First-principles data

TiSnS4 in P2/m, 2D sheet, 1 monolayer / PBE+D3(BJ) / energy of cleavage: 0.40 J m-2
ordered MoS0.5SeTe0.5 in P2_1/m, 2D sheet, 1 monolayer / PBE+D3(BJ) / energy of cleavage: 0.49 J m-2